Simulation summary

| Compound | Symmetry | Functional | Remark | Result |
|---|---|---|---|---|
| LiAl5Sb4Te2 | C2 | r²SCAN+rVV10 | - | unit cell volume 1404 Å³; number of formula units Z 4 |
| MnVAs2 (manganese vanadium arsenide) | P-3m1 | GGA-PBE | - | cell volume V 63.54 Å³; number of atoms in the cell 4 |
| intermetallic ZrAuPb2 | P4/nmm | vdW-DF-cx | - | unit-cell volume (8 atoms) 185.8 Å³ |
| intermetallic Ba3MgAl8 | R-3m | r²SCAN | - | conventional cell volume (hexagonal axes) 883.4 Å³; number of formula units Z 3; volume per atom 24.54 Å³ |
| ordered Na0.5Li1.5SO4 | P-1 | HSE06 | - | cell volume 170.9 Å³; number of atoms in the cell 14 |
| Rb2In2As2O | C2/m | r²SCAN | - | volume of the unit cell (14 atoms) 389.1 Å³ |
| Sc2O3 (scandium oxide) | R-3c | GGA-PBE | - | cell volume V (hexagonal axes, 30 atoms) 355.5 Å³ |
| rock-salt LiBr | - | GGA-PBE | - | cell volume V (Z = 4) 167.3 Å³; volume per atom 20.91 Å³ |
| Lu2FeC4 (lutetium iron carbide) | Ibam | GGA-PBE | - | cell volume 340.5 Å³; number of formula units Z 4 |
| Zn5CdSnO8 (zinc cadmium tin oxide) | Immm | GGA-PBEsol | - | unit-cell volume (Z = 2) 336.4 Å³ |
| intermetallic Mn2Fe4Al5Sn | Imm2 | MACE-MPA-0 (machine-learned potential) | - | volume of the unit cell (24 atoms) 375.7 Å³ |
| intermetallic VPtAl2 | P4/mmm | r²SCAN | - | unit-cell volume (4 atoms) 57.88 Å³; volume per atom 14.47 Å³ |
| Cr2MoWN4 (chromium molybdenum tungsten nitride) | Fmm2 | GGA-PBE | doubtful | volume of the unit cell 296.0 Å³; number of formula units Z 4; volume per atom 9.249 Å³ |
| intermetallic MoCu2 | I4/mmm | optB88-vdW | - | unit cell volume 79.40 Å³; number of formula units Z 2 |
| Pt3PbSb2 (platinum lead antimonide) | Cmcm | r²SCAN | - | cell volume (Z = 4) 511.5 Å³ |
| CsIrF6 (cesium iridium fluoride) | I-4m2 | r²SCAN | - | cell volume V (Z = 2) 353.3 Å³ |
| H1 Se2 Ta1 | R3m | LDA | - | unit cell volume (hexagonal axes) 192.4 Å³; number of atoms in the cell 12 |
| Sc3N2 | R-3m | GGA-PBEsol | - | volume of the unit cell (hexagonal axes) 208.9 Å³; number of atoms in the cell 15 |
| Ba4PBr5 | Immm | r²SCAN | - | unit cell volume (20 atoms) 800.2 Å³ |
| K3 Se1 Ta1 Te3 | R3m | LDA | - | unit cell volume (hexagonal axes) 809.6 Å³; number of formula units Z 3 |
| AgAu3Sn2Ti2Te8 | C2 | r²SCAN | - | volume of the conventional unit cell (32 atoms) 1054 Å³; volume per atom 32.93 Å³ |
| HfZr3C4 | P4/mmm | PET-MAD-S 1.6 (machine-learned potential) | - | conventional cell volume 104.0 Å³; number of formula units Z 1; volume per atom 13.01 Å³ |
| KCdScTe3 (potassium cadmium scandium telluride) | R3m | HSE06 | - | volume of the conventional unit cell (hexagonal axes) 604.8 Å³; number of formula units Z 3; volume per atom 33.60 Å³ |
| Y5Al2Sb | Cmcm | r²SCAN | - | cell volume V 887.7 Å³; number of atoms in the cell 32; volume per atom 27.74 Å³ |